[r2SCAN with HSE06 band edges] TiSn2O4 (No. 135), Ti self-interstitial (Ti_i): trap level Et − Ev (4+/3+) = 1.33 eV
[r2SCAN+rVV10 with HSE06 band edges] α-GeTe (R3m), Zr on Ge's site (remark: further charges may be stable): trap level Et − Ev (2+/+) = 0.53 eV, trap depth Ec − Et (2+/+) = 0.19 eV
[DD-RSH-CAM] delta′-strontium metasilicate (No. 14), O self-interstitial (O_i) (remark: further charges may be stable): trap level Et − Ev (0/-) = 4.47 eV, trap depth Ec − Et (0/-) = 4.29 eV, trap level Et − Ev (-/2-) = 4.86 eV, trap depth Ec − Et (-/2-) = 3.90 eV
[hybrid DFT (HSE06)] Y3TaO7 (No. 63), vacancy on the O sublattice (V_O), Wyckoff position 16h (0.2, 0.38, 0.53) (remark: The perfect crystal gains by a distortion that a defect or a carrier set off in another calculation, so it is probably unstable at 0 K, and these numbers are for the undistorted form): trap level Et − Ev (2+/0) = 3.95 eV, trap depth Ec − Et (2+/0) = 1.17 eV, trap level Et − Ev (0/-) = 4.12 eV, trap depth Ec − Et (0/-) = 1.01 eV, trap level Et − Ev (-/2-) = 4.22 eV, trap depth Ec − Et (-/2-) = 0.90 eV